DFT results

At the r2SCAN meta-GGA level, K3Ti(O2)2F3 [Cmcm] shows a shear modulus μ of 19.3 GPa, a Young's modulus of 49.8 GPa, a Poisson's ratio σ of 0.29, a crystallographic density Dx of 2.81 g cm⁻³, an inverse volume compressibility of 39.2 GPa and a universal anisotropy index (5G_V/GR + KV/KR − 6) of 0.45. According to r2SCAN+rVV10, amorphous 75SiO₂-20.8ZrO₂-4.2B₂O₃ (mol%) (remark: a learned potential made the glass) has a dens. of 2.641 g cm⁻³, a Young's modulus of 57.498 GPa, an average coordination number of the cations of 4.160, a mean bond length of 1.708 Å and a formation energy E_f of -3.035 eV/atom. According to r2SCAN+U, Ba₂ThPuO₆ [#12] has a mean Bader effective charge QB of Ba of 1.56 e, a mean Bader effective charge QB of Th of 2.68 e, a mean Bader effective charge QB of Pu of 2.42 e and a mean Bader effective charge QB of O of -1.37 e. According to r2SCAN+rVV10 shifted to the HSE06 gap, RbTlCu₂Br₄ [#23] has a threshold energy for direct absorption of 1 per micrometer of 4.01 eV, a calculated absorption threshold measured from the band-gap energy of 0.29 eV, a threshold energy for direct absorption of 10 per micrometer of 4.01 eV, an α_direct at λ = 589 nm of 0.00 per μm and an ideal solar cell efficiency for a 0.5 μm thick absorber with direct absorption only of 0.0 %. According to r2SCAN meta-GGA, RbInHfF₆ [#163] has a CBM effective mass of 0.66 m0. According to r2SCAN-L, ordered Zr₀.₂Ti₀.₈Se₂ [#164] has a mean density of states in a window of roughly ±0.4 eV centred on EF of 0.327 states/eV per atom. At the DFT (PBEsol) level, BaNiPb₂ [#63] (-1% strain applied along the [100] axis) shows a mean density of states in a window of roughly ±0.2 eV centred on EF of 0.685 states/eV per atom, a strain energy Es of 0.473 meV per atom and a uniaxial stress (tension positive) of -0.553 GPa. According to r2SCAN with HSE06 band edges, the point defect Dy_Mg in Mg₂VN₃ [#36] (in the growth limit that most favours this defect) (remark: further charges may be stable) has a formation energy (charge +1, Fermi level at VBM) of -1.51 eV and a formation energy (charge 0, Fermi level at VBM) of 1.07 eV. According to r2SCAN meta-GGA, Rb2NaAsF6 [Fm-3m] has a density of states effective mass for electrons of 4.2 m0, an effective density of states in the conduction band at 300 K of 2.2e+20 cm⁻³, an energy separation to the next conduction band of 0.36 eV, a hole effective mass of 6.3 m0, a density-of-states mass md* for holes of 17 m0 and an effective density of states in the valence band at 300 K of 1.8e+21 cm⁻³. According to HSE06 hybrid DFT, ordered Y₂Mg₀.₅Zn₀.₅ [#123] has a softest optical mode frequency at q = 0 (negative if unstable) of 67.03 cm^-1. According to r2SCAN+D4, cinnabar-type mercuric telluride has an enthalpy of formation of -0.16 eV/atom. As measured, HgTe (F-43m) has a formation enthalpy of -7.6 kcal/mol (298 K). At the r2SCAN meta-GGA level, Cs₂SrF₄ [#139] ((001) in-plane biaxial strain of +1%, no out-of-plane cell relaxation) shows a softest optical mode frequency at q = 0 (negative if unstable) of 25.27 cm^-1, a mean electronic dielectric constant ε∞ of 2.138, a direction-averaged n(0) of 1.462 and a Δn (ne − no) of 0.015. According to r2SCAN meta-GGA, Ti4MnRu5 [P4/mmm] has an enthalpy of formation of -0.69 eV/atom. According to r2SCAN meta-GGA, IrAu2Zn8 [Immm] has a resistivity–mean free path product along the worst axis of 24.6 ×10⁻¹⁶ Ω m². According to r2SCAN meta-GGA, Ca₂CuZn₆ [#164] has an imaginary part of the dielectric constant due to interband transitions at 3 eV of 5.1 and an imaginary part of the dielectric constant due to interband transitions at 5 eV of 4.2. At the r2SCAN+U level, MnPtIrO6 [P-31c] shows a number of 2p electrons per oxygen atom in filled states of 4.9 and a band center ε_2p − EF of occupied O states of -4.28 eV. According to r2SCAN meta-GGA, La₃Rh₂Si₃ [#63] has a mean Bader effective charge QB of La of 1.39 e, a mean Bader effective charge QB of Rh of -1.16 e and a mean Bader effective charge QB of Si of -0.62 e. At the HSE06 hybrid DFT level, the point defect Alᵢ in CaAl₂O₄ (monocalcium aluminate) [#11] shows a (0/-) thermodynamic transition level above the valence band edge of 6.53 eV and a (0/-) thermodynamic transition level below the conduction band edge of 0.35 eV. According to r2SCAN meta-GGA, Hf₃SnB₈O₂₀ [#1] has a total magnetic moment per atom of 0.00 μ_B/atom. At the r2SCAN meta-GGA level, Sn-119 Mossbauer data on CaSn₃S₄ [#65] shows a mean IS (vs. CaSnO₃ or SnO₂) of 3.93 mm/s. At the r2SCAN+rVV10 level, CsPbSeF [#166] shows a minimum Pb–F interatomic distance of 2.51 Å, a minimum Cs–F interatomic distance of 2.92 Å and a minimum Pb–Se interatomic distance of 2.97 Å. According to r2SCAN meta-GGA, YBC [#63] has an enthalpy of formation of -0.55 eV/atom. According to r2SCAN+rVV10, the (100) face of Ir₃Ge₂Te [#11] has a work function of 4.22 eV. At the r2SCAN meta-GGA level, a configurationally random alloy of AlN₀.₉₃₃Sb₀.₀₆₇ [#186] shows an enthalpy of formation of -1.34 eV/atom.